DFT (r2SCAN) run on LiPt2Al4 (space group P4/mmm, no. 123) finished: cell volume V (Z = 1) = 106.8 Å³
DFT (LDA) run on KNaSrCaBr6 (space group R3) finished: cell volume V (hexagonal axes) = 962.9 Å³, number of formula units Z = 3, volume per atom = 32.10 Å³
r²SCANh run on Hf4Te3Se (space group C2) finished: cell volume V (16 atoms) = 355.4 Å³, volume per atom = 22.21 Å³
DFT (r2SCAN) run on Na2TaNbO6 (space group R3) finished: cell volume V (hexagonal axes) = 356.7 Å³, number of atoms in the cell = 30, volume per atom = 11.89 Å³
r²SCAN+rVV10 run on TlInCl2 (space group Pnma) finished: cell volume V (16 atoms) = 463.2 Å³
hybrid DFT (HSE06) run on Pd2P4S5O7 (space group P1, no. 1) finished: cell volume V (Z = 1) = 306.9 Å³, volume per atom = 17.05 Å³
DFT (r2SCAN) run on RhSn6Ir3S6 (space group R-3, no. 148) finished: cell volume V (hexagonal axes, 96 atoms) = 2011 Å³
DFT-PBEsol run on LiPtAgGa (space group F-43m, no. 216) finished: cell volume V (16 atoms) = 237.2 Å³
SevenNet-l3i5 (machine-learned potential) run on MnCoGe (space group I4mm, no. 107) (remark: doubtful: it relaxed to a cell whose proportions differ from the given one's by over 8%) finished: cell volume V (Z = 2) = 75.55 Å³
DFT (LDA) run on S (sulfur) (space group C2221, no. 20) (remark: doubtful: it relaxed to a cell whose proportions differ from the given one's by over 8%) finished: cell volume V (8 atoms) = 174.0 Å³
DFT-PBEsol run on CoFe (space group R-3m, no. 166) finished: cell volume V (hexagonal axes) = 65.88 Å³, number of atoms in the cell = 6, volume per atom = 10.98 Å³
DFT (r2SCAN) run on Pd7GaP2 (space group I4/mmm, no. 139) finished: cell volume V (Z = 2) = 299.0 Å³
DFT-PBEsol run on Li6Ac2AsP3 (space group Cm, no. 8) finished: cell volume V = 451.1 Å³, number of formula units Z = 2
DFT (r2SCAN) run on In2BiTe (space group P4/mmm) finished: cell volume V = 121.5 Å³, number of formula units Z = 1
Stillinger-Weber (force field) run on Cd4Hg2S3Te3 (space group Cm, no. 8) finished: cell volume V = 698.3 Å³, number of formula units Z = 2
DFT (r2SCAN) run on Ni4Pt5 (space group I4/mmm) finished: cell volume V (Z = 2) = 242.1 Å³
DFT (r2SCAN) run on Hf3N (space group R-3c) finished: cell volume V (hexagonal axes) = 416.1 Å³, number of atoms in the cell = 24
hybrid DFT (HSE06) run on wurtzite indium phosphide finished: cell volume V = 102.8 Å³, number of atoms in the cell = 4, volume per atom = 25.71 Å³
SevenNet-l3i5 (machine-learned potential) run on Zr5FeZn4 (space group P4/mmm) (remark: doubtful: it relaxed to a cell whose proportions differ from the given one's by over 8%) finished: cell volume V = 181.6 Å³, number of atoms in the cell = 10, volume per atom = 18.16 Å³
DFT (r2SCAN) run on Tm5Rh4Ge10 (space group P4/mbm) finished: cell volume V (38 atoms) = 704.5 Å³
DFT (r2SCAN) run on SrLaHf2N4 (space group R-3m, no. 166) finished: cell volume V (hexagonal axes, 24 atoms) = 342.7 Å³, volume per atom = 14.28 Å³
DFT (r2SCAN) run on Mg3Pd12Cu (space group P4/mmm, no. 123) finished: cell volume V = 238.7 Å³, number of formula units Z = 1
MACE-MPA-0 (machine-learned potential) run on ordered W0.5Mo0.5Sb (space group P-6m2, no. 187) finished: cell volume V (4 atoms) = 78.37 Å³
DFT-PBEsol run on rock-salt KCl (space group Fm-3m) finished: cell volume V = 243.8 Å³, number of atoms in the cell = 8
r²SCAN+rVV10 run on Sr3AlP3 (space group Cmce, no. 64) finished: cell volume V (56 atoms) = 1484 Å³
DFT (r2SCAN) run on BeW6O12 (space group P1, no. 1) finished: cell volume V (Z = 1) = 246.2 Å³
HSE03 run on CsAgAsCl6 (space group C2, no. 5) finished: cell volume V (Z = 2) = 625.6 Å³, volume per atom = 34.76 Å³
SevenNet-0 (machine-learned potential) run on MgPO3 (space group R-3) finished: cell volume V (hexagonal axes, 30 atoms) = 291.1 Å³
DFT (r2SCAN) run on Y2ScNiCu2Al3 (space group Amm2) finished: cell volume V (Z = 2) = 323.6 Å³, volume per atom = 17.98 Å³
optB88-vdW run on TaTi3Ge2 (space group I4mm) finished: cell volume V (12 atoms) = 196.8 Å³, volume per atom = 16.40 Å³
r²SCAN+D3(BJ) run on WSSe (space group R3m) (remark: doubtful) finished: cell volume V (hexagonal axes, 9 atoms) = 172.8 Å³
vdW-DF run on C2H8BrN (space group C2/m, no. 12) finished: cell volume V (Z = 4) = 509.7 Å³